MACE-MPA-0 (machine-learned potential) run on In3PdPt2U3 in P-6 finished: unit cell volume (9 atoms) = 197.1 Å³
PET-MAD-S 1.6 (machine-learned potential) run on β-tridymite SiO2 in P63/mmc finished: unit-cell volume (12 atoms) = 202.7 Å³
r2SCAN+rVV10 run on Cr2TiO5 in Cc finished: unit cell volume (32 atoms) = 321.9 Å³, volume per atom = 10.06 Å³
r²SCAN run on Au4Cr in I4/m (remark: not the ground state) finished: volume of the conventional unit cell (Z = 2) = 171.3 Å³
HSE06+D3(BJ) run on TaNbSe in P4/nmm finished: volume of the conventional unit cell = 102.7 Å³, number of atoms in the cell = 6
r²SCAN run on CuF3 (copper(III) fluoride) in Im-3 finished: conventional cell volume (32 atoms) = 373.4 Å³, volume per atom = 11.67 Å³
optB86b-vdW run on TaWZr in Imma finished: unit cell volume = 230.0 Å³, number of formula units Z = 4
r2SCAN+SOC run on LiPdPtZn in I4/mmm finished: unit cell volume (16 atoms) = 213.3 Å³